We ran RPA@r2SCAN on La2PoTe (P4/mmm) and found that its energy of mixing ΔE_mix (reference states: LaPo and LaTe, both in space group Fm-3m) is 8.366 meV/atom.